Calculated properties

When ordered Mg0.25Cd0.25Hg0.5Se (Pmm2) is calculated with DFT-PBEsol, the energy relative to the I-42m order is -0.573 meV/atom.